Computed values

At the GGA-PBEsol level, Co2FeGe4 (space group C2/m, no. 12) shows a formation energy of -0.2 eV per atom.

According to MACE-MPA-0 (machine-learned potential), Al4CoPt2 (space group P4/mmm, no. 123) has a polycrystalline shear modulus in the Voigt-Reuss-Hill approximation of 52.83 GPa, a modulus of elasticity (Hill average) of 142.4 GPa, an elastic stiffness coefficient c11 of 257.4 GPa, an elastic stiffness coefficient c12 of 80.53 GPa, an elastic stiffness coefficient c13 of 129.5 GPa and an elastic stiffness coefficient c33 of 215.2 GPa.

At the r²SCAN level, CsIrO4 (space group C2/c, no. 15) shows an electron band mass of 12.00 mₑ.

According to r²SCAN with HSE06 band edges, interstitial O in Mg2HfO4 (space group C2/m) (remark: further charges may be stable) has an unpaired electron number in the q = +1 state of 1, an unpaired electron number in the q = 0 state of 0.00 and an unpaired electron number in the q = -2 state of 0.00.